Calculated properties

At the r2SCAN+rVV10 level, MgB in No. 166 shows an E above hull of 14 meV/atom, a cohesive energy of 4.18 eV per atom, a N(EF) of 0.23 per eV per atom, a Sommerfeld constant without mass enhancement of 1.06 mJ/(mol K²) and a density of 2.32 g/cm^3.
According to r²SCAN, Y5Mg4Al4 in I4/m has an E above hull of 62 meV/atom, a cohesive energy of 3.50 eV per atom, a N(EF) of 0.61 per eV per atom, a Sommerfeld constant without mass enhancement of 18.7 mJ/(mol K²) and a density of 3.33 g/cm^3.
At the r²SCAN level, Ti₃FeAl₃Ge₂ in No. 189 shows an E above hull of 79 meV/atom, a cohesive energy of 4.60 eV per atom, a N(EF) of 0.47 per eV per atom, a Sommerfeld constant without mass enhancement of 9.90 mJ/(mol K²) and a density of 5.17 g/cm^3.
At the r²SCAN level, SrAu₂Al in No. 62 shows an E above hull of 45 meV/atom, a cohesive energy of 3.77 eV per atom, a N(EF) of 0.28 per eV per atom, a Sommerfeld constant without mass enhancement of 2.68 mJ/(mol K²), a density of 9.48 g/cm^3 and a DFT+SOC formation energy of -0.724 eV per atom.
According to r²SCAN, CaPdAs in No. 187 has an E above hull of 0.0 meV/atom, a cohesive energy of 4.08 eV per atom, a N(EF) of 0.42 per eV per atom, a Sommerfeld constant without mass enhancement of 3.00 mJ/(mol K²) and a density of 5.78 g/cm^3.
According to r²SCAN, CoNi in No. 141 has an E above hull of 17 meV/atom, a cohesive energy of 4.70 eV per atom, a N(EF) of 0.76 per eV per atom, a Sommerfeld constant without mass enhancement of 3.60 mJ/(mol K²) and a density of 9.19 g/cm^3.
At the r²SCAN level, AgPdTe in No. 129 shows an E above hull of 62 meV/atom, a cohesive energy of 3.27 eV per atom, a N(EF) of 0.46 per eV per atom, a Sommerfeld constant without mass enhancement of 3.27 mJ/(mol K²), a density of 9.17 g/cm^3 and a DFT+SOC formation energy of -0.184 eV per atom.
According to r²SCAN, TiCoNiGe in No. 119 has an E above hull of 109 meV/atom, a cohesive energy of 4.94 eV per atom, a N(EF) of 0.37 per eV per atom, a Sommerfeld constant without mass enhancement of 3.48 mJ/(mol K²) and a density of 8.00 g/cm^3.
According to r²SCAN, MgNi₆Zn₅ in No. 71 has an E above hull of 16 meV/atom, a cohesive energy of 3.31 eV per atom, a N(EF) of 0.28 per eV per atom, a Sommerfeld constant without mass enhancement of 7.8 mJ/(mol K²) and a density of 8.22 g/cm^3.
According to r²SCAN, MnNi₂InN in No. 123 has an E above hull of 112 meV/atom, a cohesive energy of 4.16 eV per atom, a N(EF) of 0.46 per eV per atom, a Sommerfeld constant without mass enhancement of 5.35 mJ/(mol K²) and a density of 8.36 g/cm^3.
At the r²SCAN level, NiRu₂ in No. 63 shows an E above hull of 68 meV/atom, a cohesive energy of 5.68 eV per atom, a N(EF) of 1.12 per eV per atom, a Sommerfeld constant without mass enhancement of 7.89 mJ/(mol K²) and a density of 11.54 g/cm^3.
At the r²SCAN level, Hf₃Zr₇Ga₃Sb₃ in No. 189 shows an E above hull of 64 meV/atom, a cohesive energy of 5.36 eV per atom, a N(EF) of 0.47 per eV per atom, a Sommerfeld constant without mass enhancement of 17.8 mJ/(mol K²), a density of 8.60 g/cm^3 and a DFT+SOC formation energy of -0.665 eV per atom.
According to r²SCAN, Ti6MoCo in I4/mmm has an E above hull of 64 meV/atom, a cohesive energy of 4.88 eV per atom, a N(EF) of 1.02 per eV per atom, a Sommerfeld constant without mass enhancement of 19.20 mJ/(mol K²) and a density of 5.73 g/cm^3.
At the r2SCAN+U level, Pu₆VO₁₂ in No. 2 shows an E above hull of 47 meV/atom, a N(EF) of 0.48 per eV per atom, a Sommerfeld constant without mass enhancement of 21.5 mJ/(mol K²), a density of 10.44 g/cm^3 and a N(EF) with SOC of 0.56 per eV per atom.
At the r²SCAN level, Ni₉Al₂Te in No. 123 shows an E above hull of 75 meV/atom, a cohesive energy of 4.53 eV per atom, a N(EF) of 0.65 per eV per atom, a Sommerfeld constant without mass enhancement of 18.4 mJ/(mol K²), a density of 8.49 g/cm^3 and a DFT+SOC formation energy of -0.251 eV per atom.
At the r2SCAN+rVV10 level, Rb₃NaPd₂As₂ in No. 6 shows an E above hull of 52 meV/atom, a cohesive energy of 2.76 eV per atom, a N(EF) of 0.48 per eV per atom, a Sommerfeld constant without mass enhancement of 9.04 mJ/(mol K²) and a density of 4.61 g/cm^3.
At the r2SCAN+rVV10 level, Y6BTe5 in C2/m shows an E above hull of 0.0 meV/atom, a cohesive energy of 5.19 eV per atom, a N(EF) of 0.49 per eV per atom, a Sommerfeld constant without mass enhancement of 13.7 mJ/(mol K²), a density of 5.93 g/cm^3 and a DFT+SOC formation energy of -1.443 eV per atom.
At the r²SCAN level, LaAg₄Sn₂ in No. 136 shows an E above hull of 43 meV/atom, a cohesive energy of 3.43 eV per atom, a N(EF) of 0.44 per eV per atom, a Sommerfeld constant without mass enhancement of 7.21 mJ/(mol K²), a density of 8.56 g/cm^3 and a DFT+SOC formation energy of -0.296 eV per atom.
According to r²SCAN, Sc₇Rh₂Se₂ in No. 44 has an E above hull of 0.0 meV/atom, a cohesive energy of 5.10 eV per atom, a N(EF) of 0.66 per eV per atom, a Sommerfeld constant without mass enhancement of 16.9 mJ/(mol K²) and a density of 5.06 g/cm^3.
According to r²SCAN, Sc₃Ni₈Al in No. 160 has an E above hull of 18 meV/atom, a cohesive energy of 4.88 eV per atom, a N(EF) of 0.81 per eV per atom, a Sommerfeld constant without mass enhancement of 23.0 mJ/(mol K²) and a density of 6.73 g/cm^3.
According to r²SCAN, NiAu14In in Amm2 has an E above hull of 29 meV/atom, a cohesive energy of 3.44 eV per atom, a N(EF) of 0.33 per eV per atom, a Sommerfeld constant without mass enhancement of 12.3 mJ/(mol K²), a density of 17.57 g/cm^3 and a DFT+SOC formation energy of -0.010 eV per atom.
At the r²SCAN level, V₆FeIr in No. 200 shows an E above hull of 3 meV/atom, a cohesive energy of 5.30 eV per atom, a N(EF) of 0.63 per eV per atom, a Sommerfeld constant without mass enhancement of 11.76 mJ/(mol K²), a density of 8.82 g/cm^3 and a DFT+SOC formation energy of -0.326 eV per atom.
At the r²SCAN level, VRh₃Ge₂ in No. 74 shows an E above hull of 69 meV/atom, a cohesive energy of 5.27 eV per atom, a N(EF) of 0.34 per eV per atom, a Sommerfeld constant without mass enhancement of 4.80 mJ/(mol K²) and a density of 10.05 g/cm^3.
According to r2SCAN+rVV10, TlCuZrTeS2 in Cmcm has an E above hull of 48 meV/atom, a cohesive energy of 4.49 eV per atom, a N(EF) of 0.07 per eV per atom, a Sommerfeld constant without mass enhancement of 1.02 mJ/(mol K²), a density of 6.14 g/cm^3 and a DFT+SOC formation energy of -0.941 eV per atom.